Calculated properties

With r²SCAN, we obtain for Hf4Ni15Al (P4/mmm) a Fermi-level density of states of 0.23 per eV per atom.
Calculations on RuCu5Zn6 (Immm) with r²SCAN yield a Fermi-level density of states of 0.32 per eV per atom.
With r²SCAN, we obtain for Ca2Cu3Zn4 (Fmmm) a Fermi-level density of states of 0.40 per eV per atom.
With r²SCAN, we obtain for Sr3Ag8Zn3 (C2/m) a Fermi-level density of states of 0.38 per eV per atom.